DFT results

With PET-OMat-S+D3(BJ) (machine-learned potential), we obtain for Sc2In2AlN5 in R-3m a unit cell volume (hexagonal axes) of 336.6 Å³, a number of formula units Z of 3 and a volume per atom of 11.22 Å³. Calculations on MgCN2 in I-42d with DFT (r2SCAN) yield a conventional cell volume (Z = 8) of 438.4 Å³. Calculations on monoclinic KBiO<sub>2</sub> in C2/c, monoclinic with DFT-PBE yield a unit cell volume of 325.5 Å³ and a number of atoms in the cell of 16. Calculations on tetragonal TiMo<sub>3</sub> in P4/mmm, tetragonal with DFT-PBEsol yield a cell volume V of 61.05 Å³, a number of atoms in the cell of 4 and a volume per atom of 15.26 Å³.